Computed values

1. rock-salt SnTe (Fm-3m): AM05 conventional cell volume (Z = 4) 250.0 Å³